Within HSE, the complex formed by a missing Si atom and a missing O atom (V$_\text{Si}$–V$_\text{O}$) in sinoite (Si$_2$N$_2$O) (remark: v_O–v_Si(-3) may not be converged; v_O–v_Si(-4) may not be converged) is found to have a (3−/4−) charge transition level above the VBM of 5.61 eV and a (3−/4−) charge transition level below the CBM of 0.99 eV.
Within DD-RSH-CAM, a H interstitial (H$_\text{i}$) in strontium aluminum arsenide Sr$_3$AlAs$_3$ (space group Cmce) is found to have a (+/−) charge transition level above the VBM of 1.23 eV and a (+/−) charge transition level below the CBM of 0.50 eV.
Mg substituting for Cu (Mg$_\text{Cu}$) in Cu$_2$CdSnTe$_2$S$_2$ (space group Fmm2) was studied in r2SCAN+rVV10 with HSE06 band edges, where its (+/0) charge transition level above the VBM equals 0.55 eV and its (+/0) charge transition level below the CBM equals 0.01 eV.
Sc substituting for Mg (Sc$_\text{Mg}$) in magnesium silicide Mg$_2$Si (space group Fm-3m) was studied in r2SCAN with HSE06 band edges (remark: further charges may be stable), where its (+/0) charge transition level above the VBM equals 0.55 eV and its (+/0) charge transition level below the CBM equals 0.01 eV.
Within DD-RSH-CAM, F substituting for O (F$_\text{O}$) in alpha-B$_6$O is found to have a (+/0) charge transition level above the VBM of 2.75 eV, a (+/0) charge transition level below the CBM of 0.40 eV, a (0/−) charge transition level above the VBM of 2.88 eV and a (0/−) charge transition level below the CBM of 0.26 eV.
A missing O atom (V$_\text{O}$) in BaHI$_3$O$_9$ (space group P2$_1$/c) (site 4e at 0.23 0.63 0.49) was studied in r2SCAN with HSE06 band edges (remark: further charges may be stable), where its (2+/+) charge transition level above the VBM equals 1.61 eV, its (2+/+) charge transition level below the CBM equals 3.12 eV, its (+/0) charge transition level above the VBM equals 1.67 eV and its (+/0) charge transition level below the CBM equals 3.07 eV.
Within DD-RSH-CAM, Li on the Ge site (Li$_\text{Ge}$) in Li$_4$GeO$_4$ (space group Cmcm) is found to have a (2−/3−) charge transition level above the VBM of 6.26 eV and a (2−/3−) charge transition level below the CBM of 2.39 eV.
Within HSE, Zn vacancy in Sr2ZnBiP (space group P21/m) (remark: further charges may be stable) is found to have a (0/2−) charge transition level above the VBM of 0.28 eV and a (0/2−) charge transition level below the CBM of 0.55 eV.
N substituting for Se (N$_\text{Se}$) in CdIn$_4$As$_4$Se (space group R3m) was studied in r2SCAN+rVV10 with HSE06 band edges, where its (0/−) charge transition level above the VBM equals 0.04 eV and its (0/−) charge transition level below the CBM equals 0.39 eV.
B on C's site next to Ge on Si's site in 4H-SiC (space group P63mc) was studied in HSE, where its (+/0) charge transition level above the VBM equals 0.11 eV, its (+/0) charge transition level below the CBM equals 3.03 eV, its (0/−) charge transition level above the VBM equals 0.62 eV and its (0/−) charge transition level below the CBM equals 2.52 eV.
Within HSE, the complex formed by Cd substituting for In and Be substituting for In (Cd$_\text{In}$–Be$_\text{In}$) in zinc-blende InP (remark: the host may rearrange around Be_In–Cd_In(0)) is found to have a (0/2−) charge transition level above the VBM of 0.38 eV and a (0/2−) charge transition level below the CBM of 0.97 eV.
Zn on Sc's site in Sc2Se3 (space group C2/m) (site 4g at 0 0.33 0) was studied in HSE, where its (+/0) charge transition level above the VBM equals 0.01 eV, its (+/0) charge transition level below the CBM equals 1.39 eV, its (0/−) charge transition level above the VBM equals 0.01 eV and its (0/−) charge transition level below the CBM equals 1.39 eV.
Within PBE0, the complex formed by Mg substituting for Hf and Mg substituting for Hf (Mg$_\text{Hf}$–Mg$_\text{Hf}$) in monoclinic HfO$_2$ (remark: Mg_Hf–Mg_Hf(-4) may not be converged) is found to have a (2−/4−) charge transition level above the VBM of 2.39 eV.
Dy substituting for Li (Dy$_\text{Li}$) in potassium lithium aluminum hydride K$_2$LiAlH$_6$ (space group R-3m) was studied in DD-RSH-CAM (remark: 4f levels left out), where its (−/2−) charge transition level above the VBM equals 5.03 eV and its (−/2−) charge transition level below the CBM equals 0.12 eV.
Bi vacancy in BaMg2Bi2 (space group P-3m1) was studied in HSE (remark: further charges may be stable), where its (+/0) charge transition level above the VBM equals 1.12 eV and its (+/0) charge transition level below the CBM equals 0.00 eV.
The complex formed by Na substituting for Mg and Li substituting for Mg (Na$_\text{Mg}$–Li$_\text{Mg}$) in rock-salt MgO was studied in PBE0, where its (0/−) charge transition level above the VBM equals 0.97 eV and its (−/2−) charge transition level above the VBM equals 1.41 eV.
The Mg self-interstitial (Mg$_\text{i}$) in α-MgSO$_4$ was studied in HSE (remark: further charges may be stable), where its (2+/0) charge transition level above the VBM equals 4.85 eV and its (2+/0) charge transition level below the CBM equals 2.94 eV.
Within DD-RSH-CAM, a H interstitial (H$_\text{i}$) in bismuth tantalum oxide BiTa$_7$O$_{19}$ (space group P-6c2) is found to have a (+/−) charge transition level above the VBM of 4.32 eV and a (+/−) charge transition level below the CBM of 0.92 eV.
Ta substituting for Mo (Ta$_\text{Mo}$) in 2H-MoS$_2$ was studied in r2SCAN+rVV10 with HSE06 band edges (remark: The perfect crystal gains by a distortion that a defect or a carrier set off in another calculation, so it is probably unstable at 0 K, and these numbers are for the undistorted form), where its (0/−) charge transition level above the VBM equals 0.09 eV and its (0/−) charge transition level below the CBM equals 1.35 eV.
The S self-interstitial (S$_\text{i}$) in scandium indium sulfide ScInS$_2$ (space group R-3m) was studied in r2SCAN with HSE06 band edges (remark: further charges may be stable), where its (0/2−) charge transition level above the VBM equals 0.39 eV and its (0/2−) charge transition level below the CBM equals 0.44 eV.
Within HSE, a missing Ru atom (V$_\text{Ru}$) in half-Heusler NbRuSb (space group F-43m) is found to have a (2+/+) charge transition level above the VBM of 1.00 eV, a (2+/+) charge transition level below the CBM of 0.01 eV, a (+/0) charge transition level above the VBM of 1.02 eV and a (+/0) charge transition level below the CBM of 0.00 eV.
Within HSE, Gd substituting for Ca (Gd$_\text{Ca}$) in calcium bismuth oxide CaBi$_2$O$_4$ (space group C2/m) (remark: 4f levels left out) is found to have a (+/0) charge transition level above the VBM of 2.90 eV and a (+/0) charge transition level below the CBM of 0.02 eV.
Gd substituting for Cd (Gd$_\text{Cd}$) in Cd(CH$_4$N$_2$S)$_2$(SCN)$_2$·2H$_2$O (space group P-1) was studied in HSE (remark: 4f levels left out), where its (+/−) charge transition level above the VBM equals 2.72 eV and its (+/−) charge transition level below the CBM equals 2.01 eV.
The complex formed by Y substituting for Hf and Sr substituting for Hf (Y$_\text{Hf}$–Sr$_\text{Hf}$) in ordered Hf$_{0.5}$Zr$_{0.5}$O$_2$ (space group Pc) (an ordered alloy) was studied in PBE0 (remark: the host may rearrange around Sr_Hf–Y_Hf(+2); the host may rearrange around Sr_Hf–Y_Hf(+1)), where its (2+/+) charge transition level above the VBM equals 0.80 eV.